At the r²SCAN+U level, Na3MnF7 [Cm] shows a magnetization M of 0.3 Bohr magnetons per atom.
At the DFT (r2SCAN) level, ordered Cu2Te2.5Se0.5 [No. 59] shows a magnetization M of 0.0 Bohr magnetons per atom.